Calculated properties

compound  space group  functional  remark  result
Sr2Cu3Co2N3  Amm2  r2SCAN  -  unit cell volume 1419 Å³; number of formula units Z 10
Hf2VN3  P-3m1  LDA  doubtful  unit cell volume (6 atoms) 60.70 Å³; volume per atom 10.12 Å³
PtCrSbO₆  P4₂nm  r²SCAN+U  -  unit cell volume 195.1 Å³; number of atoms in the cell 18; volume per atom 10.84 Å³
NaLiNi₂O₃  P2₁2₁2₁  PBE+U  -  unit cell volume (28 atoms) 323.1 Å³
LaPd₂Ga₂  I4/mmm  r2SCAN  -  unit cell volume 197.1 Å³; number of atoms in the cell 10
PbFCl-type barium hydride chloride  -  PET-OMAD-S (machine-learned potential)  -  unit cell volume (Z = 2) 134.2 Å³; volume per atom 22.36 Å³
In₂Al₂BAs₅  Cm  PET-OMat-S+D3(BJ) (machine-learned potential)  -  unit cell volume (Z = 2) 453.7 Å³; volume per atom 22.69 Å³
Ba₃SrPt₈Ge₂Sb₆  Fmm2  r2SCAN  -  unit cell volume (80 atoms) 1857 Å³
TaSiP  P4/nmm  PBEsol  -  unit cell volume (6 atoms) 88.86 Å³
VAu₄  C2/m  PBEsol  -  unit cell volume 163.7 Å³; number of atoms in the cell 10; volume per atom 16.37 Å³
CuAuSn  F-43m  PET-OMAD-S (machine-learned potential)  -  unit cell volume 223.0 Å³; number of atoms in the cell 12; volume per atom 18.58 Å³
calcium heptafluorotantalate (CaTaF₇)  P2₁/m  r2SCAN  -  unit cell volume (18 atoms) 217.3 Å³